rhombohedral CuPdO₂ in R3̄m was studied in LDA, where its volume of the conventional unit cell (hexagonal axes, 12 atoms) equals 127.1 Å³. Within LDA, monoclinic ZnNaO₄ in P2/m is found to have a volume of the conventional unit cell (Z = 1) of 60.95 Å³. tetragonal Ir₂LaSi₂ in I4/mmm was studied in GGA-PBE, where its volume of the conventional unit cell equals 177.7 Å³, its number of formula units Z equals 2 and its volume per atom equals 17.77 Å³. Within r²SCAN, tetragonal Cd₃SSe₂ in I4̄m2 is found to have a volume of the conventional unit cell of 332.6 Å³ and a number of formula units Z of 2. B2 IrSc in Pm3̄m was studied in GGA-PBEsol, where its volume of the conventional unit cell (2 atoms) equals 32.44 Å³. antifluorite Mg2Ge in Fm-3m was studied in GGA-PBEsol, where its volume of the conventional unit cell equals 258.3 Å³ and its number of formula units Z equals 4. Within PET-OMat-S+D3(BJ) (machine-learned potential), orthorhombic Au₂CaSiSe₄ in I222 is found to have a volume of the conventional unit cell of 392.9 Å³ and a number of atoms in the cell of 16. Ti2MoCu in Fm-3m was studied in PET-OMat-S (machine-learned potential), where its volume of the conventional unit cell equals 241.5 Å³, its number of formula units Z equals 4 and its volume per atom equals 15.09 Å³. Within AM05, cubic ZnCdRb₂F₆ in Fm3̄m is found to have a volume of the conventional unit cell (40 atoms) of 629.3 Å³. rocksalt MgO was studied in r2SCANh, where its volume of the conventional unit cell equals 73.68 Å³ and its number of formula units Z equals 4. Within r²SCAN, beta-AlNi is found to have a volume of the conventional unit cell (Z = 1) of 23.40 Å³. tetragonal W₅Ta₂Ti in I4/mmm was studied in mBEEF, where its volume of the conventional unit cell (16 atoms) equals 252.4 Å³ and its volume per atom equals 15.78 Å³. Within r2SCAN+U, alpha-MnSO₄ is found to have a volume of the conventional unit cell of 291.4 Å³ and a number of formula units Z of 4. PbPdO2 in Imma was studied in r²SCAN, where its volume of the conventional unit cell (16 atoms) equals 243.5 Å³. rhombohedral TlScSe₂ in R3̄m was studied in PET-OMAD-S (machine-learned potential), where its volume of the conventional unit cell (hexagonal axes, 12 atoms) equals 299.4 Å³. Within MACE-MPA-0 (machine-learned potential), tetragonal Mg₂CdO₃ in I4̄m2 is found to have a volume of the conventional unit cell of 164.0 Å³, a number of atoms in the cell of 12 and a volume per atom of 13.67 Å³. Within r2SCAN+rVV10, trigonal Cu₃Sr₃KSi₅ in P3m1 is found to have a volume of the conventional unit cell of 276.6 Å³ and a number of formula units Z of 1. Within r2SCAN-L, trigonal Al₁₀TaNb in P312 is found to have a volume of the conventional unit cell of 190.1 Å³, a number of formula units Z of 1 and a volume per atom of 15.84 Å³. orthorhombic Be₂LiBS₄ in Pmn2₁ was studied in HSE, where its volume of the conventional unit cell equals 232.8 Å³ and its number of atoms in the cell equals 16. Within GGA-PBE, Sm4Cr5Fe3 in P63/mmc is found to have a volume of the conventional unit cell of 422.6 Å³, a number of atoms in the cell of 24 and a volume per atom of 17.61 Å³. TaNbS5 in Pmm2 was studied in GGA-PBEsol, where its volume of the conventional unit cell (Z = 2) equals 374.8 Å³. Within GGA-PBEsol, YTlB2O6 in R-3 is found to have a volume of the conventional unit cell (hexagonal axes) of 349.4 Å³ and a number of formula units Z of 3. Within PET-MAD-S 1.6 (machine-learned potential), tetragonal PbZrY in P4/nmm is found to have a volume of the conventional unit cell of 162.7 Å³ and a number of formula units Z of 2. Heusler Pd₂MgSb was studied in GGA-PBEsol, where its volume of the conventional unit cell equals 268.7 Å³ and its number of formula units Z equals 4.